DFT results

HSEsol gives a (11-20)-cut slab of ZrAuGa (t ≈ 9 Å, outermost Au atoms replaced with Ag) a density of states within about 0.2 eV of the Fermi level of 0.629 states/eV per atom. r2SCAN predicts that Ca3SnSi2O9 (space group P21/c) has an electron mass (at 24° from the normal to the bc plane) of 0.53 m_e, an electron mass (along b) of 0.54 m_e and an electron mass (at 11° from [10−1]) of 0.60 m_e.